Simulation summary

| Formula | Symmetry | Method | Result |
|---|---|---|---|
| H2ZrTeO6 | #148 | r2SCAN meta-GGA | volume of the unit cell (hexagonal axes) 274.8 Å³; number of formula units Z 3 |
| InScO3 | #33 | SCAN | volume of the unit cell (Z = 4) 236.6 Å³ |
| GaScYN3 | #8 | PET-OMAD-S (machine-learned potential) | volume of the unit cell (24 atoms) 283.6 Å³ |
| PdTeO4 | #15 | GGA-PBEsol | volume of the unit cell (Z = 4) 386.9 Å³ |
| Pt7OsRu8VSc15 | #8 | r2SCAN meta-GGA | volume of the unit cell 1060 Å³; number of atoms in the cell 64 |
| WTaIrPt | Pmm2 | SevenNet-0 (machine-learned potential) | volume of the unit cell 63.50 Å³; number of formula units Z 1; volume per atom 15.87 Å³ |
| C3H6N2O | #88 | r2SCAN+rVV10 | volume of the unit cell (Z = 8) 736.3 Å³ |
| HfGeSi2O8 | #47 | MACE-MPA-0+D3(BJ) (machine-learned potential) | volume of the unit cell (Z = 1) 113.9 Å³; volume per atom 9.494 Å³ |
| MnCrVTi | #216 | MACE-MPA-0 (machine-learned potential) | volume of the unit cell 206.0 Å³; number of atoms in the cell 16 |
| SnHfY | #129 | r2SCAN meta-GGA | volume of the unit cell 155.0 Å³; number of atoms in the cell 6 |
| Mn4Zr3Ge4 | #71 | r2SCAN meta-GGA | volume of the unit cell 366.7 Å³; number of atoms in the cell 22; volume per atom 16.67 Å³ |
| Cu3SbSe4 | #25 | GGA-PBEsol | volume of the unit cell 178.6 Å³; number of formula units Z 1 |
| WO3 | #63 | PBE+U | volume of the unit cell 230.0 Å³; number of atoms in the cell 16 |
| rock-salt GeS | Fm-3m | SCAN | volume of the unit cell 156.1 Å³; number of formula units Z 4 |
| ReCu3Ba4O12 | #166 | GGA-PBEsol | volume of the unit cell (hexagonal axes, 60 atoms) 784.8 Å³ |
| Cu3AuMg2 | #166 | r2SCAN meta-GGA | volume of the unit cell (hexagonal axes) 273.2 Å³; number of atoms in the cell 18 |
| VSe2 | #63 | rVV10 | volume of the unit cell (Z = 4) 253.0 Å³ |
| zinc-blende SiGe | F-43m | GGA-PBEsol | volume of the unit cell 171.6 Å³; number of formula units Z 4 |
| Ir2MnHf | #225 | r2SCAN meta-GGA | volume of the unit cell 253.8 Å³; number of atoms in the cell 16 |
| NiRbH | #63 | GGA-PBEsol | volume of the unit cell 249.8 Å³; number of formula units Z 4; volume per atom 20.82 Å³ |
| FrLuSe2 | R-3m | r2SCAN+rVV10 | volume of the unit cell (hexagonal axes) 376.6 Å³; number of formula units Z 3 |
| rhombohedral Fe17Gd2 | #166 | r2SCAN meta-GGA | volume of the unit cell (hexagonal axes) 788.9 Å³; number of atoms in the cell 57; volume per atom 13.84 Å³ |
| CoUBa2O6 | #225 | MACE-MPA-0 (machine-learned potential) | volume of the unit cell 609.9 Å³; number of atoms in the cell 40 |
| Sn2Hg | #225 | MACE-MPA-0 (machine-learned potential) | volume of the unit cell (Z = 4) 357.8 Å³ |
| brucite MgH2O2 | P-3m1 | PBE+D4 | volume of the unit cell 40.06 Å³; number of atoms in the cell 5 |
| NiCs2O2 | #139 | r2SCAN meta-GGA | volume of the unit cell 262.8 Å³; number of atoms in the cell 10 |
| AlSc3 | #221 | SCAN | volume of the unit cell (4 atoms) 86.87 Å³ |
| Zn3Cs2O4 | #72 | HSE06 hybrid DFT | volume of the unit cell 625.0 Å³; number of atoms in the cell 36 |
| V5Si3 | I4/mcm | GGA-PBE | volume of the unit cell 417.6 Å³; number of formula units Z 4 |
| SnAu2CdO4 | #10 | r2SCAN+rVV10 | volume of the unit cell (Z = 1) 117.2 Å³ |
| GaNiRh2Sc4 | #166 | GGA-PBEsol | volume of the unit cell (hexagonal axes, 24 atoms) 396.8 Å³ |
| GdCl2 | #164 | r2SCAN+rVV10 | volume of the unit cell 311.8 Å³; number of atoms in the cell 12 |